{"compound": "Zn5Te4S", "space_group": "Imm2, orthorhombic", "system": "calculated at 300 K", "method": "r²SCAN+rVV10", "lattice thermal conductivity (a) [W/(m K)]": 10, "lattice thermal conductivity (b) [W/(m K)]": 7.9, "lattice thermal conductivity (c) [W/(m K)]": 9.0}